First-principles data

Se (space group C2221), holes by HSE06 + spin-orbit coupling → (S²σ/τ)_max at T = 300 K subject to abs(S) ≥ 100 μV/K 22 ×10¹⁰ W/(m K² s)
TlBiS2 (space group R-3m), electrons by r²SCAN + spin-orbit coupling (remark: The undoped crystal's own electrons and holes change the coefficient by 10 μV/K or more up to 10¹⁹ per cm³ at 600 K and up to 10¹⁹ at 900 K, and the second set's often at heavier doping and lower temperature too. Those values hang on the gap, and on giving electrons and holes the same relaxation time. r2SCAN usually makes a gap too narrow. HSE06 gives these bands a gap of 0.27 eV) → (S²σ/τ)_max at T = 300 K subject to abs(S) ≥ 100 μV/K 1.9 ×10¹⁰ W/(m K² s), (S²σ/τ)_max at T = 600 K subject to abs(S) ≥ 100 μV/K 18 ×10¹⁰ W/(m K² s), (S²σ/τ)_max at T = 900 K subject to abs(S) ≥ 100 μV/K 41 ×10¹⁰ W/(m K² s)
KSrNb2O6F (space group Immm), electrons by HSE06 + spin-orbit coupling → maximum S²σ/τ at 300 K 9.8 ×10¹⁰ W/(m K² s), maximum S²σ/τ at 600 K 20 ×10¹⁰ W/(m K² s), maximum S²σ/τ at 900 K 29 ×10¹⁰ W/(m K² s)
ZnTiO3 (space group R-3c), electrons by r²SCAN + spin-orbit coupling → maximum S²σ/τ at 300 K 41 ×10¹⁰ W/(m K² s), maximum S²σ/τ at 600 K 76 ×10¹⁰ W/(m K² s), maximum S²σ/τ at 900 K 96 ×10¹⁰ W/(m K² s)